Simulation summary

We ran r²SCAN on FeRb2Br5 (P4/mmm, #123) and found that its μ_0M (r2SCAN) is 0.00 T.